compound, space group, functional, result
fcc Ca, -, PBEsol, volume of the unit cell 162.3 Å³; number of atoms in the cell 4
BaAuP, P-6m2, r2SCAN, conventional cell volume (Z = 3) 231.6 Å³
Sr2ZnZrS5, Cmc21, r2SCAN, volume of the unit cell (Z = 4) 825.1 Å³
Ti2AgSi, P4/mmm, r2SCAN, unit cell volume 61.72 Å³; number of formula units Z 1
columbite-type CaNb2O6, -, LAK, unit cell volume 461.9 Å³; number of atoms in the cell 36
Sm4NBr2Cl3, C2/m, r2SCAN+rVV10, unit cell volume 492.6 Å³; number of atoms in the cell 20
Zr5Sn3H, P63/mcm, r2SCAN, unit-cell volume (Z = 2) 366.8 Å³
Ta2MnFe, Fm-3m, r2SCAN, unit-cell volume 227.5 Å³; number of formula units Z 4
VWC, I-4m2, r2SCAN, unit-cell volume 141.4 Å³; number of formula units Z 4
Rb2HfF6, P-3m1, PBE, unit-cell volume (Z = 1) 165.4 Å³
C6H7FO3, P1, HSE06+D3, volume of the conventional unit cell 140.8 Å³; number of formula units Z 1
Ge2CO6, C222, MACE-MPA-0 (machine-learned potential), unit cell volume 240.9 Å³; number of atoms in the cell 18
Zr2Pt2AlSb, Pmn21, r2SCAN+D3, unit-cell volume (Z = 2) 246.8 Å³
MnZn2As2, P-3m1, r2SCAN, conventional cell volume (Z = 1) 93.00 Å³
HfTiS4, P-4m2, MACE-MPA-0 (machine-learned potential), unit cell volume 115.2 Å³; number of atoms in the cell 6
KNaO, P4/nmm, r2SCANh, unit-cell volume 96.24 Å³; number of formula units Z 2
NbOS, Cmmm, PBE, unit cell volume (12 atoms) 187.7 Å³; volume per atom 15.64 Å³
MoSeTe, P21/m, PBE+D3(BJ), volume of the conventional unit cell (12 atoms) 268.0 Å³; volume per atom 22.33 Å³
Li2HgSnS3Te, Cm, PET-OMAD-S+D3(BJ) (machine-learned potential), cell volume V (16 atoms) 370.5 Å³
IrCoNiSi6, I4mm, BLYP, volume of the unit cell 266.2 Å³; number of formula units Z 2; volume per atom 14.79 Å³
TaNbRu2Ni4, Pmm2, r2SCAN, unit cell volume 103.3 Å³; number of formula units Z 1
Ca2AgCu4As3, P-4m2, SevenNet-0 (machine-learned potential), volume of the conventional unit cell (Z = 1) 179.9 Å³; volume per atom 17.99 Å³
BaCN2, C2/m, PET-OMAD-S (machine-learned potential), volume of the unit cell 160.5 Å³; number of formula units Z 2
Ga2Se3, P61, r2SCAN, conventional cell volume (Z = 6) 761.7 Å³; volume per atom 25.39 Å³